Q: What does r²SCAN+rVV10 give for TaSe2 (tantalum(IV) selenide) (P-6m2)?
A: The rms vibrational amplitude of tantalum along a single axis at T = 298 K is 0.077 Å and the rms vibrational amplitude of selenium along a single axis at T = 298 K is 0.082 Å.

Task: estimate the r²SCAN+U result for Co(VO)2(PO4)2 (P21/c).
Answer: rms vibrational amplitude of cobalt along a single axis at T = 298 K 0.076 Å, rms vibrational amplitude of vanadium along a single axis at T = 298 K 0.065 Å, rms vibrational amplitude of phosphorus along a single axis at T = 298 K 0.062 Å and rms vibrational amplitude of oxygen along a single axis at T = 298 K 0.087 Å

Task: estimate the r²SCAN result for MgGa2SiN4 (I-42m).
Answer: rms vibrational amplitude of magnesium along a single axis at T = 298 K 0.068 Å, rms vibrational amplitude of gallium along a single axis at T = 298 K 0.058 Å, rms vibrational amplitude of silicon along a single axis at T = 298 K 0.053 Å and rms vibrational amplitude of nitrogen along a single axis at T = 298 K 0.062 Å

Q: What does r²SCAN+rVV10 give for Ca3As4 (Fdd2)?
A: The rms vibrational amplitude of calcium along a single axis at T = 298 K is 0.102 Å and the rms vibrational amplitude of arsenic along a single axis at T = 298 K is 0.100 Å.

Q: What does r²SCAN give for Pr3Si2O8Cl (C2/c)?
A: The rms vibrational amplitude of praseodymium along a single axis at T = 298 K is 0.072 Å, the rms vibrational amplitude of silicon along a single axis at T = 298 K is 0.067 Å, the rms vibrational amplitude of oxygen along a single axis at T = 298 K is 0.086 Å and the rms vibrational amplitude of chlorine along a single axis at T = 298 K is 0.167 Å.

Q: What does r²SCAN give for ThFeAsN (P4/nmm)?
A: The rms vibrational amplitude of iron along a single axis at T = 298 K is 0.094 Å and the rms vibrational amplitude of arsenic along a single axis at T = 298 K is 0.090 Å.

Q: What does r²SCAN give for Ba4Al5 (P63/mmc)?
A: The rms vibrational amplitude of barium along a single axis at T = 298 K is 0.119 Å and the rms vibrational amplitude of aluminum along a single axis at T = 298 K is 0.109 Å.

Q: What does r²SCAN give for NbP2 (niobium diphosphide) (C2/m)?
A: The rms vibrational amplitude of niobium along a single axis at T = 298 K is 0.051 Å and the rms vibrational amplitude of phosphorus along a single axis at T = 298 K is 0.066 Å.

Q: What does r²SCAN give for Co4SnS8 (F-43m)?
A: The rms vibrational amplitude of cobalt along a single axis at T = 298 K is 0.072 Å, the rms vibrational amplitude of tin along a single axis at T = 298 K is 0.077 Å and the rms vibrational amplitude of sulfur along a single axis at T = 298 K is 0.080 Å.

Q: What does r²SCAN give for BeSeO3·H2O (P212121)?
A: The rms vibrational amplitude of beryllium along a single axis at T = 298 K is 0.100 Å, the rms vibrational amplitude of hydrogen along a single axis at T = 298 K is 0.160 Å, the rms vibrational amplitude of selenium along a single axis at T = 298 K is 0.091 Å and the rms vibrational amplitude of oxygen along a single axis at T = 298 K is 0.117 Å.

Task: estimate the r²SCAN result for Sc2O2(SeO3) (P21/c).
Answer: rms vibrational amplitude of scandium along a single axis at T = 298 K 0.070 Å, rms vibrational amplitude of selenium along a single axis at T = 298 K 0.079 Å and rms vibrational amplitude of oxygen along a single axis at T = 298 K 0.094 Å

Task: estimate the r²SCAN result for Ca2ScTaO6 (P21/m).
Answer: rms vibrational amplitude of calcium along a single axis at T = 298 K 0.084 Å, rms vibrational amplitude of scandium along a single axis at T = 298 K 0.063 Å, rms vibrational amplitude of tantalum along a single axis at T = 298 K 0.056 Å and rms vibrational amplitude of oxygen along a single axis at T = 298 K 0.081 Å

Task: estimate the r²SCAN+U result for clinopyroxene NaCrGe2O6.
Answer: rms vibrational amplitude of sodium along a single axis at T = 298 K 0.112 Å, rms vibrational amplitude of chromium along a single axis at T = 298 K 0.061 Å, rms vibrational amplitude of germanium along a single axis at T = 298 K 0.065 Å and rms vibrational amplitude of oxygen along a single axis at T = 298 K 0.087 Å

Q: What does r²SCAN give for Rb2PdF4 (P4/mmm)?
A: The rms vibrational amplitude of rubidium along a single axis at T = 298 K is 0.151 Å, the rms vibrational amplitude of palladium along a single axis at T = 298 K is 0.121 Å and the rms vibrational amplitude of fluorine along a single axis at T = 298 K is 0.150 Å.

Task: estimate the r²SCAN result for TiS (titanium monosulphide) (P-6m2).
Answer: rms vibrational amplitude of titanium along a single axis at T = 298 K 0.058 Å and rms vibrational amplitude of sulfur along a single axis at T = 298 K 0.061 Å

Q: What does r²SCAN+rVV10 give for MgSn3Te4 (P4/mmm)?
A: The rms vibrational amplitude of magnesium along a single axis at T = 298 K is 0.174 Å, the rms vibrational amplitude of tin along a single axis at T = 298 K is 0.122 Å and the rms vibrational amplitude of tellurium along a single axis at T = 298 K is 0.107 Å.

Q: What does r²SCAN+rVV10 give for Cs2IrOCl5 (Cmcm)?
A: The rms vibrational amplitude of cesium along a single axis at T = 298 K is 0.162 Å, the rms vibrational amplitude of iridium along a single axis at T = 298 K is 0.126 Å, the rms vibrational amplitude of oxygen along a single axis at T = 298 K is 0.181 Å and the rms vibrational amplitude of chlorine along a single axis at T = 298 K is 0.163 Å.

Task: estimate the r²SCAN+rVV10 result for Rb6I5 (C2/m).
Answer: rms vibrational amplitude of rubidium along a single axis at T = 298 K 0.217 Å and rms vibrational amplitude of iodine along a single axis at T = 298 K 0.208 Å

Task: estimate the r²SCAN result for Au3AsS3 (R3c).
Answer: rms vibrational amplitude of gold along a single axis at T = 298 K 0.150 Å, rms vibrational amplitude of arsenic along a single axis at T = 298 K 0.128 Å and rms vibrational amplitude of sulfur along a single axis at T = 298 K 0.136 Å

Q: What does r²SCAN+U give for CuCoGaO4 (Imma)?
A: The rms vibrational amplitude of copper along a single axis at T = 298 K is 0.060 Å, the rms vibrational amplitude of cobalt along a single axis at T = 298 K is 0.068 Å, the rms vibrational amplitude of gallium along a single axis at T = 298 K is 0.063 Å and the rms vibrational amplitude of oxygen along a single axis at T = 298 K is 0.070 Å.

Task: estimate the r²SCAN result for BaRh(BO3)2 (R-3).
Answer: rms vibrational amplitude of barium along a single axis at T = 298 K 0.093 Å, rms vibrational amplitude of rhodium along a single axis at T = 298 K 0.064 Å, rms vibrational amplitude of boron along a single axis at T = 298 K 0.078 Å and rms vibrational amplitude of oxygen along a single axis at T = 298 K 0.099 Å

Task: estimate the r²SCAN+rVV10 result for hexagonal LaBr3 (P63/m).
Answer: rms vibrational amplitude of lanthanum along a single axis at T = 298 K 0.104 Å and rms vibrational amplitude of bromine along a single axis at T = 298 K 0.115 Å

Q: What does r²SCAN give for Y3GaS6 (Cmc21)?
A: The rms vibrational amplitude of yttrium along a single axis at T = 298 K is 0.088 Å, the rms vibrational amplitude of gallium along a single axis at T = 298 K is 0.091 Å and the rms vibrational amplitude of sulfur along a single axis at T = 298 K is 0.091 Å.

Q: What does r²SCAN+rVV10 give for BaMgSe2 (Pnma)?
A: The rms vibrational amplitude of barium along a single axis at T = 298 K is 0.104 Å, the rms vibrational amplitude of magnesium along a single axis at T = 298 K is 0.122 Å and the rms vibrational amplitude of selenium along a single axis at T = 298 K is 0.102 Å.

Q: What does r²SCAN give for CaTi3O7 (Pnma)?
A: The rms vibrational amplitude of calcium along a single axis at T = 298 K is 0.091 Å, the rms vibrational amplitude of titanium along a single axis at T = 298 K is 0.075 Å and the rms vibrational amplitude of oxygen along a single axis at T = 298 K is 0.098 Å.

Q: What does r²SCAN give for KLaFe(CN)6 (potassium lanthanum ferrocyanide) (P-31c)?
A: The rms vibrational amplitude of potassium along a single axis at T = 298 K is 0.179 Å, the rms vibrational amplitude of lanthanum along a single axis at T = 298 K is 0.135 Å, the rms vibrational amplitude of iron along a single axis at T = 298 K is 0.114 Å, the rms vibrational amplitude of carbon along a single axis at T = 298 K is 0.136 Å and the rms vibrational amplitude of nitrogen along a single axis at T = 298 K is 0.174 Å.

Task: estimate the r²SCAN+rVV10 result for Y2GeTe4 (C2/m).
Answer: rms vibrational amplitude of yttrium along a single axis at T = 298 K 0.113 Å, rms vibrational amplitude of germanium along a single axis at T = 298 K 0.155 Å and rms vibrational amplitude of tellurium along a single axis at T = 298 K 0.108 Å

Task: estimate the r²SCAN+rVV10 result for Ba2YAg5Se6 (C2/m).
Answer: rms vibrational amplitude of silver along a single axis at T = 298 K 0.157 Å, rms vibrational amplitude of barium along a single axis at T = 298 K 0.111 Å, rms vibrational amplitude of yttrium along a single axis at T = 298 K 0.099 Å and rms vibrational amplitude of selenium along a single axis at T = 298 K 0.108 Å

Task: estimate the r²SCAN result for Ba3MgPt2O9 (P63/mmc).
Answer: rms vibrational amplitude of barium along a single axis at T = 298 K 0.088 Å, rms vibrational amplitude of magnesium along a single axis at T = 298 K 0.075 Å, rms vibrational amplitude of platinum along a single axis at T = 298 K 0.063 Å and rms vibrational amplitude of oxygen along a single axis at T = 298 K 0.095 Å

Q: What does r²SCAN+rVV10 give for SrP (P-62m)?
A: The rms vibrational amplitude of strontium along a single axis at T = 298 K is 0.093 Å and the rms vibrational amplitude of phosphorus along a single axis at T = 298 K is 0.096 Å.

Q: What does r²SCAN give for Ti2AlN (R3m)?
A: The rms vibrational amplitude of titanium along a single axis at T = 298 K is 0.054 Å, the rms vibrational amplitude of aluminum along a single axis at T = 298 K is 0.079 Å and the rms vibrational amplitude of nitrogen along a single axis at T = 298 K is 0.060 Å.

Q: What does r²SCAN+rVV10 give for KNdS2 (R-3m)?
A: The rms vibrational amplitude of potassium along a single axis at T = 298 K is 0.122 Å, the rms vibrational amplitude of neodymium along a single axis at T = 298 K is 0.088 Å and the rms vibrational amplitude of sulfur along a single axis at T = 298 K is 0.095 Å.